First-principles data

Task: estimate the r²SCAN result for orthorhombic La4310 (space group Cmce).
Answer: unit cell volume (68 atoms) 828.2 Å³ and volume per atom 12.18 Å³

Task: estimate the LDA result for Cs<sub>2</sub>CdSeSO<sub>6</sub> (space group R3m).
Answer: unit cell volume (hexagonal axes, Z = 3) 569.5 Å³ and volume per atom 17.26 Å³